First-principles data

LaMnInO5 in Pbam, #55
functional: Boltzmann equation in r2SCAN+U
remark: without scattering by spins
ratio of the best direction's lattice thermal conductivity to the worst's at 300 K by the Boltzmann equation in r2SCAN+U: 1.52
lattice thermal conductivity in its worst direction at 300 K by the Boltzmann equation in r2SCAN+U: 6.87 W/(m K)
mean lattice thermal conductivity in r2SCAN+U at 300 K: 8.36 W/(m K)

lithium tetrafluoronickelate(II) (Li2NiF4) in Imma, #74
functional: Boltzmann equation in r2SCAN+U
remark: without scattering by spins
ratio of the best direction's lattice thermal conductivity to the worst's at 300 K by the Boltzmann equation in r2SCAN+U: 1.90
lattice thermal conductivity in its worst direction at 300 K by the Boltzmann equation in r2SCAN+U: 5.13 W/(m K)
mean lattice thermal conductivity in r2SCAN+U at 300 K: 6.80 W/(m K)

NiVO4 in C2/m, #12
functional: Boltzmann equation in r2SCAN+U
remark: without scattering by electrons or spins
ratio of the best direction's lattice thermal conductivity to the worst's at 300 K by the Boltzmann equation in r2SCAN+U: 2.18
lattice thermal conductivity in its worst direction at 300 K by the Boltzmann equation in r2SCAN+U: 6.03 W/(m K)
mean lattice thermal conductivity in r2SCAN+U at 300 K: 10.33 W/(m K)

Mn2FeWO6 in P1, #1
functional: Boltzmann equation in r2SCAN+U
remark: without scattering by spins
ratio of the best direction's lattice thermal conductivity to the worst's at 300 K by the Boltzmann equation in r2SCAN+U: 1.23
lattice thermal conductivity in its worst direction at 300 K by the Boltzmann equation in r2SCAN+U: 2.93 W/(m K)
mean lattice thermal conductivity in r2SCAN+U at 300 K: 3.20 W/(m K)

Ba2NiWO6 in Fm-3m
functional: Boltzmann equation in r2SCAN+U
remark: without scattering by spins
ratio of the best direction's lattice thermal conductivity to the worst's at 300 K by the Boltzmann equation in r2SCAN+U: 1.00
lattice thermal conductivity in r2SCAN+U at 300 K in the worst direction: 6.22 W/(m K)
mean lattice thermal conductivity at 300 K by the Boltzmann equation in r2SCAN+U: 6.22 W/(m K)